Calculations on triclinic Cl8H2NaNp (No. 2) with r2SCAN+rVV10 yield a width of the fully spin-polarized energy window below the VBM of 0.86 eV and an energy separation between the spin-up and spin-down conduction band minima of 0.70 eV. Calculations on Sr5Mn3O12F (P63/m) with r2SCAN+U yield a width of the fully spin-polarized energy window below the VBM of 1.20 eV and an energy separation between the spin-up and spin-down conduction band minima of 0.80 eV.